DFT results

GW (G₀W₀@r²SCAN) gives AlPS2Se2 (P1, triclinic) a calculated smallest valence-to-conduction band gap at the same k-point of 3.449 eV.